Calculated properties

formula & space group & theory & result \\
\hline
BaAg$_{2}$InSn & Imm2 & DFT (r2SCAN) & E above hull 26 meV atom⁻¹; cohesion energy 3.08 eV per atom; D(E$_{F}$) 0.45 per eV per atom; band value of the electronic specific heat coefficient 5.25 mJ/(mol K²); ρ$_{calc}$ 7.17 g cm⁻³; E$_{form}$ (SOC) -0.399 eV per atom \\
Mg$_{3}$RuAg$_{2}$In$_{3}$ & P$\bar{6}$2m & DFT (r2SCAN) & E above hull 53 meV atom⁻¹; cohesion energy 2.86 eV per atom; D(E$_{F}$) 0.42 per eV per atom; band value of the electronic specific heat coefficient 8.82 mJ/(mol K²); ρ$_{calc}$ 6.96 g cm⁻³ \\
Mn$_{2}$VSe$_{4}$ & C2/m & DFT (r2SCAN) & E above hull 33 meV atom⁻¹; cohesion energy 3.91 eV per atom; D(E$_{F}$) 0.40 per eV per atom; band value of the electronic specific heat coefficient 6.58 mJ/(mol K²); ρ$_{calc}$ 5.54 g cm⁻³ \\
Pd$_{3}$GaSb & P2$_{1}$/m & DFT (r2SCAN) & E above hull 91 meV atom⁻¹; cohesion energy 4.00 eV per atom; D(E$_{F}$) 0.31 per eV per atom; band value of the electronic specific heat coefficient 3.65 mJ/(mol K²); ρ$_{calc}$ 9.69 g cm⁻³; E$_{form}$ (SOC) -0.461 eV per atom \\
HfTaZn$_{4}$ & F$\bar{4}$3m & DFT (r2SCAN) & E above hull 30 meV atom⁻¹; cohesion energy 3.56 eV per atom; D(E$_{F}$) 0.52 per eV per atom; band value of the electronic specific heat coefficient 7.32 mJ/(mol K²); ρ$_{calc}$ 11.22 g cm⁻³; E$_{form}$ (SOC) -0.194 eV per atom \\
Ta5Ga2Al & I4/mcm & DFT (r2SCAN) & E above hull 32 meV atom⁻¹; cohesion energy 6.44 eV per atom; D(E$_{F}$) 0.50 per eV per atom; band value of the electronic specific heat coefficient 9.52 mJ/(mol K²); ρ$_{calc}$ 13.33 g cm⁻³; E$_{form}$ (SOC) -0.319 eV per atom \\
Zr$_{3}$Rh$_{2}$Ag & P4/mmm & DFT (r2SCAN) & E above hull 97 meV atom⁻¹; cohesion energy 5.66 eV per atom; D(E$_{F}$) 0.86 per eV per atom; band value of the electronic specific heat coefficient 12.12 mJ/(mol K²); ρ$_{calc}$ 8.79 g cm⁻³ \\
Zr$_{2}$Cu$_{3}$Al & P6$_{3}$/mmc & DFT (r2SCAN) & E above hull 27 meV atom⁻¹; cohesion energy 4.74 eV per atom; D(E$_{F}$) 0.65 per eV per atom; band value of the electronic specific heat coefficient 9.24 mJ/(mol K²); ρ$_{calc}$ 7.06 g cm⁻³ \\
Sr$_{2}$Pd$_{5}$As$_{3}$ & Ibam & DFT (r2SCAN) & E above hull 50 meV atom⁻¹; cohesion energy 4.05 eV per atom; D(E$_{F}$) 0.58 per eV per atom; band value of the electronic specific heat coefficient 13.6 mJ/(mol K²); ρ$_{calc}$ 7.74 g cm⁻³ \\
Rh$_{4}$IrPt$_{7}$ & P$\bar{3}$m1 & DFT (r2SCAN) & E above hull 46 meV atom⁻¹; cohesion energy 5.71 eV per atom; D(E$_{F}$) 1.65 per eV per atom; band value of the electronic specific heat coefficient 46.6 mJ/(mol K²); ρ$_{calc}$ 18.56 g cm⁻³; E$_{form}$ (SOC) 0.012 eV per atom \\
La5Pt3 & P63/mcm & DFT (r2SCAN) & E above hull 33 meV atom⁻¹; cohesion energy 5.56 eV per atom; D(E$_{F}$) 0.87 per eV per atom; band value of the electronic specific heat coefficient 16.40 mJ/(mol K²); ρ$_{calc}$ 9.49 g cm⁻³; E$_{form}$ (SOC) -0.955 eV per atom \\
Mn$_{3}$Pd$_{4}$Ag & Pmmm & DFT (r2SCAN) & E above hull 12 meV atom⁻¹; cohesion energy 4.06 eV per atom; D(E$_{F}$) 0.21 per eV per atom; band value of the electronic specific heat coefficient 3.84 mJ/(mol K²); ρ$_{calc}$ 9.60 g cm⁻³ \\
Zr$_{3}$Ti$_{3}$NiSb$_{2}$ & P$\bar{6}$2m & DFT (r2SCAN) & E above hull 0.0 meV atom⁻¹; cohesion energy 5.16 eV per atom; D(E$_{F}$) 0.56 per eV per atom; band value of the electronic specific heat coefficient 11.79 mJ/(mol K²); ρ$_{calc}$ 6.81 g cm⁻³; E$_{form}$ (SOC) -0.615 eV per atom \\
Nb$_{3}$WMo$_{8}$ & Immm & DFT (r2SCAN) & E above hull 0.0 meV atom⁻¹; cohesion energy 6.12 eV per atom; D(E$_{F}$) 0.50 per eV per atom; band value of the electronic specific heat coefficient 14.2 mJ/(mol K²); ρ$_{calc}$ 10.52 g cm⁻³; E$_{form}$ (SOC) -0.093 eV per atom \\
Y$_{2}$MgZn$_{4}$ & C2/m & DFT (r2SCAN) & E above hull 35 meV atom⁻¹; cohesion energy 2.63 eV per atom; D(E$_{F}$) 0.50 per eV per atom; band value of the electronic specific heat coefficient 8.26 mJ/(mol K²); ρ$_{calc}$ 5.53 g cm⁻³ \\
Fe$_{2}$RhIr$_{9}$ & P4/mmm & DFT (r2SCAN) & E above hull 30 meV atom⁻¹; cohesion energy 6.63 eV per atom; D(E$_{F}$) 0.87 per eV per atom; band value of the electronic specific heat coefficient 24.7 mJ/(mol K²); ρ$_{calc}$ 19.38 g cm⁻³; E$_{form}$ (SOC) -0.068 eV per atom \\
HfCu$_{2}$Si$_{2}$ & I4/mmm & DFT (r2SCAN) & E above hull 21 meV atom⁻¹; cohesion energy 5.09 eV per atom; D(E$_{F}$) 0.21 per eV per atom; band value of the electronic specific heat coefficient 2.45 mJ/(mol K²); ρ$_{calc}$ 8.57 g cm⁻³; E$_{form}$ (SOC) -0.393 eV per atom \\
alpha-V$_{5}$As$_{3}$ & - & DFT (r2SCAN) & E above hull 99 meV atom⁻¹; cohesion energy 4.50 eV per atom; D(E$_{F}$) 0.65 per eV per atom; band value of the electronic specific heat coefficient 12.32 mJ/(mol K²); ρ$_{calc}$ 7.17 g cm⁻³ \\
SrMn$_{3}$Al$_{9}$ & C2/m & DFT (r2SCAN) & E above hull 31 meV atom⁻¹; cohesion energy 3.61 eV per atom; D(E$_{F}$) 0.38 per eV per atom; band value of the electronic specific heat coefficient 11.7 mJ/(mol K²); ρ$_{calc}$ 3.81 g cm⁻³ \\
CaSc5Au6 & Immm & DFT (r2SCAN) & E above hull 21 meV atom⁻¹; cohesion energy 4.40 eV per atom; D(E$_{F}$) 0.59 per eV per atom; band value of the electronic specific heat coefficient 16.6 mJ/(mol K²); ρ$_{calc}$ 10.05 g cm⁻³; E$_{form}$ (SOC) -0.871 eV per atom \\
Nb6CoAl2 & P-62m & DFT (r2SCAN) & E above hull 93 meV atom⁻¹; cohesion energy 5.79 eV per atom; D(E$_{F}$) 0.65 per eV per atom; band value of the electronic specific heat coefficient 13.68 mJ/(mol K²); ρ$_{calc}$ 7.33 g cm⁻³ \\
Sr3La3ScTe8 & R-3m & r2SCAN+rVV10 & E above hull 57 meV atom⁻¹; cohesion energy 4.67 eV per atom; D(E$_{F}$) 0.38 per eV per atom; band value of the electronic specific heat coefficient 13.2 mJ/(mol K²); ρ$_{calc}$ 5.30 g cm⁻³; E$_{form}$ (SOC) -1.809 eV per atom \\
LuRhIn5 & P4/mmm & DFT (r2SCAN) & E above hull 0.0 meV atom⁻¹; cohesion energy 3.58 eV per atom; D(E$_{F}$) 0.31 per eV per atom; band value of the electronic specific heat coefficient 5.04 mJ/(mol K²); ρ$_{calc}$ 9.05 g cm⁻³ \\
Ca$_{3}$Ni$_{6}$As$_{5}$ & Pmmn & DFT (r2SCAN) & E above hull 13 meV atom⁻¹; cohesion energy 4.18 eV per atom; D(E$_{F}$) 0.65 per eV per atom; band value of the electronic specific heat coefficient 21.6 mJ/(mol K²); ρ$_{calc}$ 6.21 g cm⁻³ \\